Simulation summary

- Ba3SnSi2O9 [C2/c]: r2SCAN+rVV10 unit cell volume 1067 Å³, number of atoms in the cell 60
- NiAs-type cobalt monoantimonide: LDA cell volume V (4 atoms) 62.93 Å³
- Ge1 Sb1 Te3 [P2$_1$/m]: r2SCAN+rVV10 unit cell volume (Z = 2) 302.7 Å³
- LiAgCu$_{16}$ intermetallic [C2/m]: r2SCAN unit cell volume 425.9 Å³, number of formula units Z 2
- palladium: revPBE unit-cell volume 62.60 Å³, number of atoms in the cell 4, volume per atom 15.65 Å³
- tetragonal perovskite strontium zirconate: MACE-MPA-0 (machine-learned potential) conventional cell volume 288.4 Å³, number of formula units Z 4
- TiAlO₃ [R3c, #161]: MACE-MPA-0 (machine-learned potential) unit cell volume (hexagonal axes) 288.6 Å³, number of formula units Z 6
- TbIrSn intermetallic [P$\bar{6}$2m]: r2SCAN cell volume 190.2 Å³, number of formula units Z 3, volume per atom 21.13 Å³
- CdIn$_8$ intermetallic [I4/mmm]: PBEsol volume of the unit cell 445.5 Å³, number of atoms in the cell 18
- Pb4 Se1 Te3 [R3m]: PBEsol conventional cell volume (hexagonal axes) 999.1 Å³, number of formula units Z 3
- Ag2MgF8 [P21/c]: r2SCAN unit-cell volume (22 atoms) 293.9 Å³
- Y$_3$Pd$_2$In$_3$ intermetallic [P$\bar{6}$2m]: HSE06 volume of the conventional unit cell (Z = 1) 187.7 Å³
- magnesium cadmium zinc telluride Mg$_6$CdZnTe$_8$ [P4/mmm]: MACE-MPA-0 (machine-learned potential) unit cell volume 430.2 Å³, number of formula units Z 1
- Mo$_2$CrMn$_3$ intermetallic [R$\bar{3}$m]: r2SCAN+rVV10 volume of the conventional unit cell (hexagonal axes) 220.2 Å³, number of formula units Z 3, volume per atom 12.24 Å³
- Na2 S1 Se1 [P$\bar{3}$m1]: r2SCAN+rVV10 unit cell volume 183.3 Å³, number of formula units Z 2
- fluorite-type cobalt disilicide: MACE-MPA-0 (machine-learned potential) unit cell volume (Z = 4) 155.6 Å³